Task: estimate the LDA result for Ag7Cu [Pmmm] (remark: doubtful: it includes the strain energy of another functional's geometry).
Answer: energy difference ΔE with respect to the P4/mmm phase 15.69 meV per atom